Calculated properties

r2SCAN with spin–orbit coupling gives electrons in SrGeO3 (space group Pm-3m) (remark: The undoped crystal's own electrons and holes change the coefficient by 10 μV/K or more up to 10¹⁸ per cm³ at 900 K, and the second set's often at heavier doping and lower temperature too. Those values hang on the gap, and on giving electrons and holes the same relaxation time. r2SCAN usually makes a gap too narrow. HSE06 gives these bands a gap of 2.01 eV) a Seebeck coefficient S at T = 900 K and doping concentration 1e+18 cm⁻³ of -406 μV/K, a Seebeck coefficient S at T = 900 K and doping concentration 1e+19 cm⁻³ of -231 μV/K and a Seebeck coefficient S at T = 900 K and doping concentration 1e+20 cm⁻³ of -83 μV/K.

r2SCAN predicts that PtAu2 (space group I4/mmm) has an Im ε$_{inter}$ at ħω = 3 eV of 10 and an Im ε$_{inter}$ at ħω = 5 eV of 5.4.

r2SCAN predicts that the (11-2) surface of KGaCr2O8 (space group C2/m) (ending in O over O and 2 O) has an occupied surface-state energy referenced to the valence band top of 0.37 eV and an average surface stress (f$_{xx}$ + f$_{yy}$)/2 (positive in tension) of 0.4 N/m.

PBEsol predicts that the Ta$_\text{Sr}$ defect in antiferrodistortive SrTiO$_{3}$ (1 in 8) (remark: doubtful) has a substitution energy of 5.60 eV.

EAM (force field) gives Co$_{8}$NiAg (space group No. 156) (+2% biaxial strain in the (11-20) plane) an energy relative to the unstrained structure of 7.312 meV/atom and a mean in-plane normal stress in the tension-positive convention of 5.002 GPa.

rVV10 predicts that TiMoTe$_{4}$ (space group No. 59) (on the lattice of ZrMoTe4) has a lowest optical phonon frequency at Γ (imaginary shown as negative) of 15.89 cm-1.

r2SCAN predicts that Y2NiIr4Si3 (space group P-4m2) has a per-atom electron population of the occupied Y(4d) states of 2.0, an yttrium 4d band centre (filled states only, Fermi level at zero) of -3.07 eV, a per-atom electron population of the occupied Ni(3d) states of 8.8, a nickel 3d band centre (filled states only, Fermi level at zero) of -2.07 eV, a per-atom electron population of the occupied Ir(5d) states of 8.1 and an iridium 5d band centre (filled states only, Fermi level at zero) of -3.50 eV.

r2SCAN with spin–orbit coupling gives electrons in AgMgF3 (space group R-3c) a maximum PF/τ at 300 K of 2.9 ×10¹⁰ W/(m K² s), a maximum PF/τ at 600 K of 8.2 ×10¹⁰ W/(m K² s) and a maximum PF/τ at 900 K of 15 ×10¹⁰ W/(m K² s).

r2SCAN gives SnWO$_{4}$ (space group No. 52) a position of the strongest Raman peak of 766 cm-1, a percentage share of the strongest Raman line in the spectrum's area of 52, a Raman efficiency of the strongest peak of 9900 ×10⁻⁹ per cm per sr, a total Raman scattering efficiency of 19000 ×10⁻⁹ per cm per sr and an average electronic permittivity ε$_{el}$ of 6.39.

r2SCAN predicts that HoZnPO (space group R-3m) has an effective hole mass parallel to the ab plane of 0.33 m₀ and an effective hole mass along the crystallographic c axis of 4.4 m₀.

r2SCAN predicts that Zr$_{2}$VAu (space group No. 123) has an unscreened free-electron (Drude) plasma energy of 3.26 eV, a smallest principal Drude plasma energy ħω_p of 3.06 eV, a lowest plasmon energy ħω_pl of 13.71 eV, a solar absorptivity of the opaque material of 45 %, a visible light transmittance of a 10 nm film of 24 % and a width of the hyperbolic frequency range of 0.00 eV.

r2SCAN gives Y$_{2}$NiGe (space group No. 11) a Ni-site V$_{zz}$ of 7.72 ×10²¹ V/m², an EFG asymmetry parameter η at the Ni site of 0.11, a magnitude of C$_{Q}$(Ni) of 30.2 MHz, a highest nuclear quadrupole resonance frequency of nickel of 15.1 MHz, a Ge-site V$_{zz}$ of -2.39 ×10²¹ V/m² and an EFG asymmetry parameter η at the Ge site of 0.38.

r2SCAN predicts that SrAgGe$_{2}$ (space group No. 11) has an average net Bader charge per Sr atom of 1.39 e, an average net Bader charge per Ag atom of -0.31 e and an average net Bader charge per Ge atom of -0.54 e.

r2SCAN predicts that CrMoS4 (space group P-6m2) has an asymptotic Curie temperature of -1200 K.

r2SCAN predicts that BaMoO$_{4}$ (space group No. 11) has a ΔE$_{f}$ of -2.75 eV/atom. In experiments on BaMoO4 (tetragonal, I41/a), the formation enthalpy is -1538 kJ/mol, or -2.657 eV/atom.

r2SCAN predicts that Hf$_{2}$S (space group No. 194) (-1.2% biaxial strain in the (10-10) plane) has a lowest optical phonon frequency at Γ (imaginary shown as negative) of 79.75 cm-1.